DFT (LDA) predicts that ScZrRuPt (F-43m, No. 216) has a conventional cell volume of 266.9 Å³ and a number of formula units Z of 4. DFT-PBEsol gives HfTi2SiC4 (P3m1, No. 156) a conventional cell volume of 102.4 Å³, a number of formula units Z of 1 and a volume per atom of 12.80 Å³. DFT-r2SCAN predicts that Al2CF2 (P-3m1, No. 164) has a conventional cell volume (5 atoms) of 53.24 Å³ and a volume per atom of 10.65 Å³. DFT-r2SCAN predicts that CrTi23O48 (Cm) has a conventional cell volume (144 atoms) of 1706 Å³ and a volume per atom of 11.85 Å³. DFT-r2SCAN gives Nb3AsP2 (C2, No. 5) a conventional cell volume (24 atoms) of 395.1 Å³. vdW-DF predicts that SrPbSn2O6 (Amm2, No. 38) has a conventional cell volume (Z = 2) of 299.8 Å³. DFT-r2SCAN predicts that SrZnIn (P-6m2, No. 187) has a conventional cell volume of 82.23 Å³, a number of atoms in the cell of 3 and a volume per atom of 27.41 Å³. DFT-r2SCAN predicts that half-Heusler LiCaP has a conventional cell volume of 273.4 Å³ and a number of atoms in the cell of 12.